Q: What does DFT-HSE06 give for Rb$_2$LiTiCl$_6$ (P$\bar{3}$m1) (remark: another spin order may be lower)?
A: The total spin moment is 1.0 μB per formula unit.

Q: What does DFT-r2SCAN give for BaNbW2N6 (P63/mcm) (remark: the magnetic order is undecided)?
A: The total spin moment is 2.83 μB per formula unit.

Task: estimate the DFT-r2SCAN result for KNaSi$_4$O$_9$ (R3).
Answer: total spin moment 0.00 μB per formula unit

Task: estimate the DFT-r2SCAN result for ThTe2Se (P21/m).
Answer: total spin moment 0.00 μB per formula unit

Task: estimate the DFT-HSE06 result for VNbO$_4$ (Cmm2) (remark: other calculations of this phase find no net moment).
Answer: total spin moment 2.00 μB per formula unit

Q: What does DFT-PBEsol give for SrNiF$_4$ (Cmcm) (remark: other calculations of this phase find no net moment)?
A: The total spin moment is 2.00 μB per formula unit.

Q: What does DFT-r2SCAN give for InAg2Ce (No. 131) (remark: another spin order may be lower)?
A: The total spin moment is 1.29 μB per formula unit.

Task: estimate the DFT-r2SCAN result for WReFe (P3m1).
Answer: total spin moment 2.93 μB per formula unit

Q: What does DFT-r2SCAN give for MnRhBi$_3$ (Cmmm) (remark: other calculations of this phase find no net moment)?
A: The total spin moment is 4.23 μB per formula unit.

Q: What does r2SCAN+rVV10 give for Mo$_3$Se$_2$S$_4$ (P$\bar{6}$2m)?
A: The total spin moment is 0.00 μB per formula unit.

Task: estimate the r2SCAN+U result for Na4Ba3V4O15 (R-3m).
Answer: total spin moment 0.00 μB per formula unit

Q: What does DFT-r2SCAN give for Sr$_4$N$_2$Te (C2/m)?
A: The total spin moment is 0.00 μB per formula unit.

Task: estimate the DFT-r2SCAN result for Mn3TeS2 (Cmcm).
Answer: total spin moment 0.00 μB per formula unit

Task: estimate the r2SCAN+rVV10 result for ScV$_2$Te$_3$ (P6$_3$22).
Answer: total spin moment 2.02 μB per formula unit

Task: estimate the DFT-HSE06 result for L21 MnCo$_2$Si.
Answer: total spin moment 5.02 μB per formula unit

Q: What does r2SCAN+rVV10 give for orthorhombic PdSe2 (Pbca)?
A: The total spin moment is 0.00 μB per formula unit.